Simulation summary

CaSb₂S₄ (space group C2); r²SCAN+rVV10; average electron effective mass: 0.77 m_0
Ra2RhNbO6 (space group Fm-3m); r2SCAN; average electron effective mass: 0.43 m_0
SnCa₂S₃ (space group Immm); r2SCAN; average electron effective mass: 0.22 m_0
GaBiAg₂S₄ (space group I4̄); r²SCAN+D3(BJ) (remark: doubtful); average electron effective mass: 0.72 m_0
C18H16MnN5O4 (space group P-1); r²SCAN+rVV10; average electron effective mass: 28.00 m_0
RbCmS₂ (space group P6₃/mmc); r²SCAN+rVV10; average electron effective mass: 0.67 m_0
SrIBr₂ (space group C2/m); r²SCAN+rVV10; average electron effective mass: 8.30 m_0
HgCd₂Mg₂Te₅ (space group Cm), +1% biaxial strain in the (001) plane; PBEsol; average electron effective mass: 0.09 m_0
CuNaO (space group I4/mmm); r2SCAN; average electron effective mass: 0.73 m_0
Mg₇CdS₆Se₂ (space group P3m1); mBJ; average electron effective mass: 0.42 m_0
C₈H₁₀N₂O₆ (space group P1); SOGGA; average electron effective mass: 5.64 m_0
Cu₂CaK₂Br₆ (space group C2/m); r²SCAN+rVV10; average electron effective mass: 0.45 m_0
BiYCsH (space group P3m1); r²SCAN+D3(BJ)-ATM (remark: doubtful); average electron effective mass: 2.75 m_0
Pb₂V₂O₁₁Se₂ (space group P1̄); r2SCAN; average electron effective mass: 9.40 m_0
LiAcO₄Te (space group P2₁/m); r2SCAN; average electron effective mass: 4.00 m_0
OsTe₂Cl₁₂ (space group P1̄); r²SCAN+rVV10; average electron effective mass: 19.00 m_0
PtK₂H₄ (space group P4₂/mnm); r2SCAN; average electron effective mass: 0.77 m_0
BiSc₂SbSe₆ (space group Cm); r²SCAN+D3(BJ); average electron effective mass: 0.64 m_0
AlGaPAs (space group P3m1), +1.5% biaxial strain in the (0001) plane; LDA (VWN); average electron effective mass: 0.08 m_0
Pu₃BiNa₄S₈ (space group R3̄m); r2SCAN; average electron effective mass: 11.00 m_0
BaTeO₄ (space group Pbcn); r2SCAN; average electron effective mass: 0.61 m_0
In4AlP4Sb (space group Imm2), at 2 GPa; LDA; average electron effective mass: 0.06 m_0
CdAgKSe₂ (space group Cmme); r²SCAN+rVV10; average electron effective mass: 0.28 m_0
SnH₂F₂ (space group C2/c), at 4 GPa; r²SCAN+D3(BJ) (remark: doubtful); average electron effective mass: 0.80 m_0